BaSb [Fm-3m]
functional: DFT-PBEsol
unit cell volume: 335.9 Å³
number of formula units Z: 4

selenium (Se) [C2, No. 5]
functional: DFT (LDA)
unit cell volume: 138.4 Å³
number of atoms in the cell: 6

intermetallic Nb2Pd [Fmmm, No. 69]
functional: r²SCAN+rVV10
unit cell volume (Z = 4): 199.4 Å³
volume per atom: 16.62 Å³

thallium tetrathiophosphate (Tl3PS4) [I-43m, No. 217]
functional: r²SCAN+rVV10
unit cell volume: 428.6 Å³
number of formula units Z: 2
volume per atom: 26.79 Å³

manganese(II) sulfide (MnS) [P63/mmc, No. 194]
functional: PET-OMat-S (machine-learned potential)
remark: not the ground state
unit cell volume (Z = 2): 60.39 Å³

InSbGeTe4 [R3m, No. 160]
functional: r²SCAN+rVV10
unit cell volume (hexagonal axes): 638.9 Å³
number of formula units Z: 3

EuLi2GeSe3S [Cm, No. 8]
functional: DFT-r2SCAN
unit cell volume: 367.0 Å³
number of formula units Z: 2

InPbSb2 (indium lead antimonide) [R-3m, No. 166]
functional: LAK
unit cell volume (hexagonal axes): 389.0 Å³
number of atoms in the cell: 12